Simulation summary

When the (011) surface of Ba2P2S6 in P21/c (ending in BaS over S, from the bulk band edges) is calculated with HSE06 hybrid DFT, the E_vac − E_CBM is 1.97 eV. We ran r2SCAN meta-GGA on NiRhF6 (0001) in R-3 (terminated by 3 F over Rh, from the bulk band edges) and found that its E_vac − E_CBM is 8.84 eV.